Simulation summary

fcc Ag (100) deposited on cubic Mg3NF3 (100) / r²SCAN+rVV10 / minimum interfacial distance: 2.45 angstrom / interface dipole (ID): 1.28 eV
hexagonal Zr (10-10) deposited on hexagonal BeO (10-10) / r²SCAN+rVV10 / minimum interfacial distance: 2.27 angstrom / interface dipole (ID): 0.735 eV
I-42d ZnGeP2(100) on Cmc21 SrBi2Ta2O9(100) / r²SCAN+rVV10 / minimum interfacial distance: 1.80 angstrom / interface dipole (ID): -0.76 eV
hexagonal AuSn (0001) deposited on rhombohedral BiI3 (0001) / r²SCAN+rVV10 / minimum interfacial distance: 2.76 angstrom